Task: estimate the HSE06 + spin-orbit coupling result for holes in Zn3Te2Se [Cc].
Answer: Seebeck coefficient at 300 K (doping 1e+18 per cm³) 448 μV/K, Seebeck coefficient at 300 K (doping 1e+19 per cm³) 262 μV/K, Seebeck coefficient at 300 K (doping 1e+20 per cm³) 112 μV/K and Seebeck coefficient at 300 K (doping 1e+21 per cm³) 32 μV/K

Q: What does r2SCAN + spin-orbit coupling give for holes in SrGe2 [P-3m1] (remark: The undoped crystal's own electrons and holes change the coefficient by 10 μV/K or more up to 10²⁰ per cm³ at 300 K, up to 10²⁰ at 600 K and up to 10²⁰ at 900 K, and the second set's often at heavier doping and lower temperature too. Those values, of which some even have their sign reversed, hang on the overlap, and on giving electrons and holes the same relaxation time. r2SCAN can close a real gap. HSE06 gives these bands no gap)?
A: The Seebeck coefficient at 300 K (doping 1e+18 per cm³) is -19 μV/K, the Seebeck coefficient at 300 K (doping 1e+19 per cm³) is -18 μV/K, the Seebeck coefficient at 300 K (doping 1e+20 per cm³) is -13 μV/K and the Seebeck coefficient at 300 K (doping 1e+21 per cm³) is 10 μV/K.

Task: estimate the HSE06 + spin-orbit coupling result for conduction electrons in Mg6HfS8 [Fm-3m, cubic].
Answer: Seebeck coefficient at 300 K (doping 1e+18 per cm³) -652 μV/K, Seebeck coefficient at 300 K (doping 1e+19 per cm³) -454 μV/K, Seebeck coefficient at 300 K (doping 1e+20 per cm³) -258 μV/K and Seebeck coefficient at 300 K (doping 1e+21 per cm³) -79 μV/K

Q: What does r2SCAN + spin-orbit coupling give for hole carriers in K3MnCrO8 [R3m, rhombohedral] (remark: The undoped crystal's own electrons and holes change the coefficient by 10 μV/K or more up to 10¹⁹ per cm³ at 900 K, and the second set's often at heavier doping and lower temperature too. Those values hang on the gap, and on giving electrons and holes the same relaxation time. r2SCAN usually makes a gap too narrow. HSE06 gives these bands a gap of 2.05 eV)?
A: The Seebeck coefficient at 300 K (doping 1e+18 per cm³) is 666 μV/K, the Seebeck coefficient at 300 K (doping 1e+19 per cm³) is 467 μV/K, the Seebeck coefficient at 300 K (doping 1e+20 per cm³) is 272 μV/K and the Seebeck coefficient at 300 K (doping 1e+21 per cm³) is 113 μV/K.

Task: estimate the HSE06 + spin-orbit coupling result for hole carriers in Ba2Ag2ZnO2Se2 [Cmce, orthorhombic].
Answer: Seebeck coefficient at 300 K (doping 1e+18 per cm³) 489 μV/K, Seebeck coefficient at 300 K (doping 1e+19 per cm³) 295 μV/K, Seebeck coefficient at 300 K (doping 1e+20 per cm³) 127 μV/K and Seebeck coefficient at 300 K (doping 1e+21 per cm³) 48 μV/K

Q: What does HSE06 + spin-orbit coupling give for conduction electrons in tetragonal SrMoO4?
A: The Seebeck coefficient at 300 K (doping 1e+18 per cm³) is -618 μV/K, the Seebeck coefficient at 300 K (doping 1e+19 per cm³) is -420 μV/K, the Seebeck coefficient at 300 K (doping 1e+20 per cm³) is -228 μV/K and the Seebeck coefficient at 300 K (doping 1e+21 per cm³) is -76 μV/K.

Task: estimate the HSE06 + spin-orbit coupling result for hole carriers in AgBiP2S6 [P-1, triclinic].
Answer: Seebeck coefficient at 300 K (doping 1e+18 per cm³) 616 μV/K, Seebeck coefficient at 300 K (doping 1e+19 per cm³) 417 μV/K, Seebeck coefficient at 300 K (doping 1e+20 per cm³) 220 μV/K and Seebeck coefficient at 300 K (doping 1e+21 per cm³) 53 μV/K

Task: estimate the r2SCAN + spin-orbit coupling result for hole carriers in SrYCuTe2Se [Cmcm, orthorhombic] (remark: The undoped crystal's own electrons and holes change the coefficient by 10 μV/K or more up to 10¹⁸ per cm³ at 900 K, and the second set's often at heavier doping and lower temperature too. Those values hang on the gap, and on giving electrons and holes the same relaxation time. r2SCAN usually makes a gap too narrow. HSE06 gives these bands a gap of 1.10 eV).
Answer: Seebeck coefficient at 300 K (doping 1e+18 per cm³) 406 μV/K, Seebeck coefficient at 300 K (doping 1e+19 per cm³) 224 μV/K, Seebeck coefficient at 300 K (doping 1e+20 per cm³) 103 μV/K and Seebeck coefficient at 300 K (doping 1e+21 per cm³) 28 μV/K

Q: What does r2SCAN + spin-orbit coupling give for conduction electrons in Li4Ca3Si2N6 [C2/m, monoclinic]?
A: The Seebeck coefficient at 300 K (doping 1e+18 per cm³) is -501 μV/K, the Seebeck coefficient at 300 K (doping 1e+19 per cm³) is -305 μV/K, the Seebeck coefficient at 300 K (doping 1e+20 per cm³) is -126 μV/K and the Seebeck coefficient at 300 K (doping 1e+21 per cm³) is -28 μV/K.

Q: What does r2SCAN + spin-orbit coupling give for electrons in GaAlO3 [Pna21]?
A: The Seebeck coefficient at 300 K (doping 1e+18 per cm³) is -359 μV/K, the Seebeck coefficient at 300 K (doping 1e+19 per cm³) is -173 μV/K and the Seebeck coefficient at 300 K (doping 1e+20 per cm³) is -50 μV/K.

Q: What does HSE06 + spin-orbit coupling give for electrons in CuNbF6 [Fm-3m] (remark: The electrons are so heavy that they may hop rather than move in bands, which the calculation assumes)?
A: The Seebeck coefficient at 300 K (doping 1e+18 per cm³) is -826 μV/K, the Seebeck coefficient at 300 K (doping 1e+19 per cm³) is -627 μV/K, the Seebeck coefficient at 300 K (doping 1e+20 per cm³) is -429 μV/K and the Seebeck coefficient at 300 K (doping 1e+21 per cm³) is -233 μV/K.

Task: estimate the r2SCAN + spin-orbit coupling result for hole carriers in MnAlSi [I4mm, tetragonal] (remark: The undoped crystal's own electrons and holes change the coefficient by 10 μV/K or more up to 10¹⁸ per cm³ at 600 K and up to 10¹⁹ at 900 K, and the second set's often at heavier doping and lower temperature too. Those values, of which some even have their sign reversed, hang on the gap, and on giving electrons and holes the same relaxation time. HSE06 gives these bands a gap of 2.00 eV).
Answer: Seebeck coefficient at 300 K (doping 1e+18 per cm³) 631 μV/K, Seebeck coefficient at 300 K (doping 1e+19 per cm³) 433 μV/K, Seebeck coefficient at 300 K (doping 1e+20 per cm³) 237 μV/K and Seebeck coefficient at 300 K (doping 1e+21 per cm³) 64 μV/K

Task: estimate the r2SCAN + spin-orbit coupling result for hole carriers in TiSn2O4 [P4_2/mbc, tetragonal] (remark: The undoped crystal's own electrons and holes change the coefficient by 10 μV/K or more up to 10¹⁸ per cm³ at 900 K, and the second set's often at heavier doping and lower temperature too. Those values hang on the gap, and on giving electrons and holes the same relaxation time. r2SCAN usually makes a gap too narrow).
Answer: Seebeck coefficient at 300 K (doping 1e+18 per cm³) 608 μV/K, Seebeck coefficient at 300 K (doping 1e+19 per cm³) 410 μV/K, Seebeck coefficient at 300 K (doping 1e+20 per cm³) 218 μV/K and Seebeck coefficient at 300 K (doping 1e+21 per cm³) 70 μV/K

Task: estimate the HSE06 + spin-orbit coupling result for hole carriers in Ag2CdSnTe3S [Cm, monoclinic].
Answer: Seebeck coefficient at 300 K (doping 1e+18 per cm³) 386 μV/K, Seebeck coefficient at 300 K (doping 1e+19 per cm³) 208 μV/K, Seebeck coefficient at 300 K (doping 1e+20 per cm³) 96 μV/K and Seebeck coefficient at 300 K (doping 1e+21 per cm³) 55 μV/K

Q: What does HSE06 + spin-orbit coupling give for holes in Ba2AgCuS2F2 [P-4m2]?
A: The Seebeck coefficient at 300 K (doping 1e+18 per cm³) is 634 μV/K, the Seebeck coefficient at 300 K (doping 1e+19 per cm³) is 435 μV/K, the Seebeck coefficient at 300 K (doping 1e+20 per cm³) is 237 μV/K and the Seebeck coefficient at 300 K (doping 1e+21 per cm³) is 57 μV/K.

Q: What does r2SCAN + spin-orbit coupling give for electrons in CaBe2As2 [P-3m1] (remark: The undoped crystal's own electrons and holes change the coefficient by 10 μV/K or more up to 10¹⁸ per cm³ at 900 K, and the second set's often at heavier doping and lower temperature too. Those values hang on the gap, and on giving electrons and holes the same relaxation time. r2SCAN usually makes a gap too narrow. HSE06 gives these bands a gap of 1.14 eV)?
A: The Seebeck coefficient at 300 K (doping 1e+18 per cm³) is -604 μV/K, the Seebeck coefficient at 300 K (doping 1e+19 per cm³) is -406 μV/K, the Seebeck coefficient at 300 K (doping 1e+20 per cm³) is -213 μV/K and the Seebeck coefficient at 300 K (doping 1e+21 per cm³) is -55 μV/K.

Task: estimate the r2SCAN + spin-orbit coupling result for conduction electrons in NaCl-type ErBi (remark: The undoped crystal's own electrons and holes change the coefficient by 10 μV/K or more up to 10²¹ per cm³ at 300 K, up to 10²¹ at 600 K and up to 10²¹ at 900 K, and the second set's often at heavier doping and lower temperature too. Those values hang on the overlap, and on giving electrons and holes the same relaxation time. r2SCAN can close a real gap. In the DFT code and without spin-orbit coupling, HSE06 gives these bands no gap).
Answer: Seebeck coefficient at 300 K (doping 1e+18 per cm³) -6 μV/K, Seebeck coefficient at 300 K (doping 1e+19 per cm³) -6 μV/K, Seebeck coefficient at 300 K (doping 1e+20 per cm³) -7 μV/K and Seebeck coefficient at 300 K (doping 1e+21 per cm³) -8 μV/K

Q: What does r2SCAN + spin-orbit coupling give for hole carriers in La2O2(CO3) [Ama2, orthorhombic]?
A: The Seebeck coefficient at 300 K (doping 1e+18 per cm³) is 676 μV/K, the Seebeck coefficient at 300 K (doping 1e+19 per cm³) is 478 μV/K, the Seebeck coefficient at 300 K (doping 1e+20 per cm³) is 282 μV/K and the Seebeck coefficient at 300 K (doping 1e+21 per cm³) is 104 μV/K.

Q: What does HSE06 + spin-orbit coupling give for conduction electrons in ζ-V2O5 [C2/m, monoclinic]?
A: The Seebeck coefficient at 300 K (doping 1e+18 per cm³) is -626 μV/K, the Seebeck coefficient at 300 K (doping 1e+19 per cm³) is -427 μV/K, the Seebeck coefficient at 300 K (doping 1e+20 per cm³) is -231 μV/K and the Seebeck coefficient at 300 K (doping 1e+21 per cm³) is -51 μV/K.

Q: What does r2SCAN + spin-orbit coupling give for conduction electrons in Pd5ZnSe [P4/mmm, tetragonal] (remark: The undoped crystal's own electrons and holes change the coefficient by 10 μV/K or more up to 10²¹ per cm³ at 300 K, up to 10²¹ at 600 K and up to 10²¹ at 900 K, and the second set's often at heavier doping and lower temperature too. Those values, of which some even have their sign reversed, hang on the overlap, and on giving electrons and holes the same relaxation time. r2SCAN can close a real gap. HSE06 gives these bands no gap)?
A: The Seebeck coefficient at 300 K (doping 1e+18 per cm³) is 14 μV/K, the Seebeck coefficient at 300 K (doping 1e+19 per cm³) is 14 μV/K, the Seebeck coefficient at 300 K (doping 1e+20 per cm³) is 14 μV/K and the Seebeck coefficient at 300 K (doping 1e+21 per cm³) is 16 μV/K.

Task: estimate the HSE06 + spin-orbit coupling result for conduction electrons in CdZnTe2 [P-4m2, tetragonal].
Answer: Seebeck coefficient at 300 K (doping 1e+18 per cm³) -215 μV/K and Seebeck coefficient at 300 K (doping 1e+19 per cm³) -72 μV/K

Q: What does r2SCAN + spin-orbit coupling give for conduction electrons in pyrite-type OsS2 (remark: The undoped crystal's own electrons and holes change the coefficient by 10 μV/K or more up to 10¹⁹ per cm³ at 300 K, up to 10¹⁹ at 600 K and up to 10²⁰ at 900 K, and the second set's often at heavier doping and lower temperature too. Those values hang on the gap, and on giving electrons and holes the same relaxation time. r2SCAN usually makes a gap too narrow. HSE06 gives these bands a gap of 0.67 eV)?
A: The Seebeck coefficient at 300 K (doping 1e+18 per cm³) is -101 μV/K, the Seebeck coefficient at 300 K (doping 1e+19 per cm³) is -114 μV/K and the Seebeck coefficient at 300 K (doping 1e+20 per cm³) is -38 μV/K.

Q: What does r2SCAN + spin-orbit coupling give for conduction electrons in K2Ni3S4 [Fddd, orthorhombic] (remark: The undoped crystal's own electrons and holes change the coefficient by 10 μV/K or more up to 10¹⁹ per cm³ at 900 K, and the second set's often at heavier doping and lower temperature too. Those values hang on the gap, and on giving electrons and holes the same relaxation time. r2SCAN usually makes a gap too narrow. HSE06 gives these bands a gap of 2.20 eV)?
A: The Seebeck coefficient at 300 K (doping 1e+18 per cm³) is -679 μV/K, the Seebeck coefficient at 300 K (doping 1e+19 per cm³) is -481 μV/K, the Seebeck coefficient at 300 K (doping 1e+20 per cm³) is -286 μV/K and the Seebeck coefficient at 300 K (doping 1e+21 per cm³) is -102 μV/K.

Q: What does HSE06 + spin-orbit coupling give for conduction electrons in Ga2Se5 [C2/m, monoclinic]?
A: The Seebeck coefficient at 300 K (doping 1e+18 per cm³) is -395 μV/K, the Seebeck coefficient at 300 K (doping 1e+19 per cm³) is -206 μV/K, the Seebeck coefficient at 300 K (doping 1e+20 per cm³) is -76 μV/K and the Seebeck coefficient at 300 K (doping 1e+21 per cm³) is -22 μV/K.

Q: What does HSE06 + spin-orbit coupling give for hole carriers in rhombohedral Ca3SiO5 [R3m, rhombohedral]?
A: The Seebeck coefficient at 300 K (doping 1e+18 per cm³) is 666 μV/K, the Seebeck coefficient at 300 K (doping 1e+19 per cm³) is 468 μV/K, the Seebeck coefficient at 300 K (doping 1e+20 per cm³) is 274 μV/K and the Seebeck coefficient at 300 K (doping 1e+21 per cm³) is 100 μV/K.

Task: estimate the r2SCAN + spin-orbit coupling result for conduction electrons in Sb2OSe2 [C2/m, monoclinic] (remark: The undoped crystal's own electrons and holes change the coefficient by 10 μV/K or more up to 10¹⁸ per cm³ at 900 K, and the second set's often at heavier doping and lower temperature too. Those values hang on the gap, and on giving electrons and holes the same relaxation time. r2SCAN usually makes a gap too narrow. HSE06 gives these bands a gap of 1.35 eV).
Answer: Seebeck coefficient at 300 K (doping 1e+18 per cm³) -528 μV/K, Seebeck coefficient at 300 K (doping 1e+19 per cm³) -334 μV/K, Seebeck coefficient at 300 K (doping 1e+20 per cm³) -159 μV/K and Seebeck coefficient at 300 K (doping 1e+21 per cm³) -15 μV/K

Q: What does r2SCAN + spin-orbit coupling give for conduction electrons in Ga3AlN4 [Cm, monoclinic]?
A: The Seebeck coefficient at 300 K (doping 1e+18 per cm³) is -301 μV/K, the Seebeck coefficient at 300 K (doping 1e+19 per cm³) is -126 μV/K and the Seebeck coefficient at 300 K (doping 1e+20 per cm³) is -33 μV/K.

Q: What does r2SCAN + spin-orbit coupling give for hole carriers in NaScCl4 [Pbcn, orthorhombic] (remark: The holes are so heavy that they may hop rather than move in bands, which the calculation assumes)?
A: The Seebeck coefficient at 300 K (doping 1e+18 per cm³) is 683 μV/K, the Seebeck coefficient at 300 K (doping 1e+19 per cm³) is 485 μV/K, the Seebeck coefficient at 300 K (doping 1e+20 per cm³) is 291 μV/K and the Seebeck coefficient at 300 K (doping 1e+21 per cm³) is 132 μV/K.

Q: What does r2SCAN + spin-orbit coupling give for electrons in Sr3W2O9 [R-3c] (remark: The electrons are so heavy that they may hop rather than move in bands, which the calculation assumes)?
A: The Seebeck coefficient at 300 K (doping 1e+18 per cm³) is -754 μV/K, the Seebeck coefficient at 300 K (doping 1e+19 per cm³) is -555 μV/K, the Seebeck coefficient at 300 K (doping 1e+20 per cm³) is -356 μV/K and the Seebeck coefficient at 300 K (doping 1e+21 per cm³) is -155 μV/K.

Q: What does r2SCAN + spin-orbit coupling give for conduction electrons in WMoS4 [Amm2, orthorhombic] (remark: The undoped crystal's own electrons and holes change the coefficient by 10 μV/K or more up to 10¹⁸ per cm³ at 900 K, and the second set's often at heavier doping and lower temperature too. Those values hang on the gap, and on giving electrons and holes the same relaxation time. r2SCAN usually makes a gap too narrow. HSE06 gives these bands a gap of 1.49 eV)?
A: The Seebeck coefficient at 300 K (doping 1e+18 per cm³) is -571 μV/K, the Seebeck coefficient at 300 K (doping 1e+19 per cm³) is -376 μV/K, the Seebeck coefficient at 300 K (doping 1e+20 per cm³) is -202 μV/K and the Seebeck coefficient at 300 K (doping 1e+21 per cm³) is -78 μV/K.

Task: estimate the HSE06 + spin-orbit coupling result for conduction electrons in alpha-Zr2N2S.
Answer: Seebeck coefficient at 300 K (doping 1e+18 per cm³) -446 μV/K, Seebeck coefficient at 300 K (doping 1e+19 per cm³) -253 μV/K, Seebeck coefficient at 300 K (doping 1e+20 per cm³) -92 μV/K and Seebeck coefficient at 300 K (doping 1e+21 per cm³) -23 μV/K

Task: estimate the r2SCAN + spin-orbit coupling result for conduction electrons in Mg2ZnTeO6 [R3, rhombohedral].
Answer: Seebeck coefficient at 300 K (doping 1e+18 per cm³) -370 μV/K, Seebeck coefficient at 300 K (doping 1e+19 per cm³) -183 μV/K and Seebeck coefficient at 300 K (doping 1e+20 per cm³) -54 μV/K